First-principles data

r²SCAN predicts that Nb3V2Te4 (C2/m) has a maximum local magnetic moment of 1.86 Bohr magnetons, a Js of 0.00 T and a lowest energy among non-FM spin configurations, referenced to FM of -13 meV per magnetic atom.
M06-SX gives Y3GaAl2N6 (P3m1) a calculated band gap of 3.14 eV.
r²SCAN predicts that RuCd2Na3O6 (C2/m, No. 12) has an EFG Vzz (Cd) of 6.24 ×10²¹ V/m², an EFG asymmetry (Cd) of 0.25, an EFG Vzz (Ru) of -2.28 ×10²¹ V/m², an EFG asymmetry (Ru) of 0.30, a magnitude of the Ru quadrupole coupling constant of 25.4 MHz and a highest nuclear quadrupole resonance frequency of ruthenium of 7.48 MHz.
r2SCAN+rVV10 gives a Pd3S(110)/PrScO3(100) stack (remark: this method failed a lab check: work of separation) a work per unit area to separate the interface into two free surfaces of 1.35 J/m².
r²SCAN predicts that IrRu2HfB (P4/mmm, No. 123) has an EFG asymmetry (Hf) of 0.00 and an EFG asymmetry (Ru) of 0.90.
r²SCAN predicts that NbBa3NaO6 (R-3c, No. 167) (at 600 K) has a phonon thermal conductivity along the a axis of 1.6 W/m·K, a phonon thermal conductivity along b of 1.6 W/m·K and a κ_lat (c axis) of 1.9 W/m·K.
r2SCAN+rVV10 predicts that pentascandium octachloride (Sc5Cl8) (C2/m, No. 12) has a 44 component of the elastic stiffness tensor in Voigt notation of 24.8 GPa, a 55 component of the elastic stiffness tensor in Voigt notation of 16.4 GPa, a 66 component of the elastic stiffness tensor in Voigt notation of 21.6 GPa, a 15 component of the elastic stiffness tensor in Voigt notation of -1.1 GPa, a 25 component of the elastic stiffness tensor in Voigt notation of 2.4 GPa and a 35 component of the elastic stiffness tensor in Voigt notation of -5.9 GPa.
LDA gives the P_As defect (next to 6 Cr and 3 Ti) in CrTiAs (P-62m, No. 189) (1 in 9) an electronic DOS in a window of about ±0.4 eV centered on the Fermi energy of 0.708 states/eV per atom.
r2SCAN shifted to the HSE06 gap predicts that β-CuRbC2 has a calculated optical absorption onset relative to Eg of 0.13 eV, a photon energy at which the direct absorption coefficient reaches 10 μm⁻¹ of 3.21 eV, an α_dir(589 nm) of 0.00 per μm and an ideal PCE at 0.5 μm absorber thickness (direct transitions only) of 3.2 %.
r²SCAN gives SnIn2Ir3Y3 (Amm2, No. 38) a bulk resistivity times mean free path along the axis where the product is largest of 30.3 ×10⁻¹⁶ Ω m².
r2SCAN+rVV10 gives PaOSeCl (R3m, No. 160) a Pa–O nearest-neighbor distance of 2.22 Å, an O–Cl nearest-neighbor distance of 2.86 Å and a Pa–Se nearest-neighbor distance of 2.88 Å.
r2SCAN+rVV10 predicts that C14H10N4 (P2_1/c, No. 14) has a calculated minimum direct band gap of 4.36 eV.
r2SCAN+rVV10 predicts that a random alloy of Pb0.943Cd0.057Te (Fm-3m, No. 225) has an energy of mixing of 2.9 meV per atom, a regular-solution coefficient of the mixing energy of 0.108 eV per shared site, a crystal density of 8.09 g/cm3 and a (V − V_Vegard)/V_Vegard of 0.0 %.
r²SCAN gives Sr2MgPt3Sb4 (P-4m2) an unscreened free-carrier plasma energy ħω_p of 3.75 eV, a smallest principal Drude plasma energy ħω_p of 2.66 eV, a lowest volume plasmon energy Ep of 13.75 eV, a solar absorptance of an opaque sample of 49 %, a VLT (10 nm film) of 43 % and a hyperbolic spectral bandwidth Δ(ħω) of 0.00 eV.
GGA-PBEsol gives BeZn5Te6 (P3m1) a calculated band gap of 1.48 eV.
AMSET without the carriers' screening of phonons (r2SCAN's bands fitted to HSE06's, with spin-orbit coupling) predicts that magnesium telluride (MgTe) (F-43m, No. 216) has a polar optical phonon (POP) fraction of intrinsic hole scattering at 600 K of 91 %, a p-type power factor anisotropy at 600 K (AMSET, best-axis peak over worst-axis value at the same doping) of 1.0, a maximum p-type power factor along the best axis at 600 K from AMSET of 8.4 μW/(cm K²), an AMSET-predicted p-type electrical conductivity at a carrier density of 10¹⁹ cm⁻³ and T = 600 K of 11 S/cm and a hole mobility at p = 10¹⁹ cm⁻³ and 600 K (AMSET) of 7 cm²/Vs.
r²SCAN predicts that La2SrS2F4 (I4/mmm, No. 139) (at 300 K) has a size of cubic forces relative to harmonic forces in per cent for classical thermal motion of 16, a percent 4-phonon contribution to τ⁻¹ of heat-carrying phonons of 7 and a percent of lattice heat conduction due to interband phonon tunneling of 9.
r²SCAN gives AlMg2Ca2ON3(01-12) surface (P3m1, No. 156) (remark: may be polar) a surface formation energy of 1.17 J/m².
r2SCAN+rVV10 with HSE06 band edges predicts that the Cu_In defect in InCuGeSe4 (I-4, No. 82) (in the growth that favours it most) (remark: further charges may be stable) has an E_form at the VBM (q = -1) of 1.40 eV, an E_form at the VBM (q = -2) of 2.53 eV, an E_form at the VBM (q = -3) of 4.97 eV and an E_form at the VBM (q = -4) of 6.74 eV.
r²SCAN predicts that MnTa2Te4 (C2/m) has a 44 component of the elastic stiffness tensor in Voigt notation of 48.4 GPa, a 55 component of the elastic stiffness tensor in Voigt notation of 23.8 GPa, a 66 component of the elastic stiffness tensor in Voigt notation of 18.3 GPa, a 15 component of the elastic stiffness tensor in Voigt notation of -10.2 GPa, a 25 component of the elastic stiffness tensor in Voigt notation of 9.0 GPa and a 35 component of the elastic stiffness tensor in Voigt notation of -4.2 GPa.
r2SCAN+rVV10 predicts that half-Heusler BiPdCe has an average Bader volume of Ce of 22.2 Å3, an average Bader volume of Pd of 23.0 Å3 and an average Bader volume of Bi of 34.4 Å3.
r2SCAN+rVV10 gives bismuth disulfide (BiS2) (C2/m, No. 12) an area-normalized exfoliation energy of 28.4 meV/Å², an E_exf of 150 meV per atom and an interlayer binding energy without relaxation of the isolated layer of 44.5 meV/Å².
GGA-PBEsol gives Zn4MgS3Te2 (Imm2, No. 44) (remark: doubtful) a static dielectric constant of 9.9.
r²SCAN gives CeSe2O6 (P2_1/c, No. 14) a hole effective mass along the b axis of 2.5 mₑ, an effective hole mass along a direction tilted 6° from the normal to the a–b plane of 2.9 mₑ and a hole band mass in a direction inclined at 6° to [100] of 14 mₑ.